{"compound": "VMo2O8", "space_group": "P-3m1", "method": "MACE-MPA-0 (machine-learned potential)", "remark": "doubtful: it relaxed to a cell whose proportions differ from the given one's by over 8%", "unit cell volume [Å³]": 197.6, "number of formula units Z": 1, "volume per atom [Å³]": 17.96}
{"compound": "MgHgNi2O4", "space_group": "P-3m1", "method": "r²SCAN+U", "unit cell volume (8 atoms) [Å³]": 87.36}
{"compound": "Y2PdSi3", "space_group": "P6/mmm", "method": "PBE", "unit cell volume (Z = 2) [Å³]": 234.6}
{"compound": "CsFeTe2", "space_group": "I-4m2", "method": "r²SCAN+rVV10", "unit cell volume [Å³]": 280.2, "number of formula units Z": 2}
{"compound": "SrAg", "space_group": "R-3m", "method": "r2SCAN", "unit cell volume (hexagonal axes) [Å³]": 440.4, "number of atoms in the cell": 12}
{"compound": "CaCo2SiP", "space_group": "I4mm", "method": "r2SCAN", "unit cell volume [Å³]": 141.6, "number of atoms in the cell": 10, "volume per atom [Å³]": 14.16}
{"compound": "Sr2ScNbO6", "space_group": "P4/mmm", "method": "PBEsol", "unit cell volume [Å³]": 131.8, "number of formula units Z": 1}
{"compound": "wurtzite-stannite Cu2HgSiS4", "method": "r²SCANh", "unit cell volume (Z = 2) [Å³]": 307.5}
{"compound": "AgLaO2", "space_group": "R-3m", "method": "PBEsol", "unit cell volume (hexagonal axes) [Å³]": 226.9, "number of atoms in the cell": 12}
{"compound": "fcc Li", "method": "PBEsol", "unit cell volume (4 atoms) [Å³]": 80.94}
{"compound": "SnSSe", "space_group": "P3m1", "method": "PBE+D3(BJ)", "unit cell volume [Å³]": 144.2, "number of formula units Z": 2}
{"compound": "TaPt8", "space_group": "I4/mmm", "method": "EAM (force field)", "unit cell volume [Å³]": 276.5, "number of formula units Z": 2}